Computed values

Q: What does r2SCAN meta-GGA give for PdSnS (palladium tin sulfide) [Pca21]?
A: The me* along c is 0.16 mₑ, the electron m* (∥ a) is 0.19 mₑ and the electron mass parallel to the b-axis is 0.26 mₑ.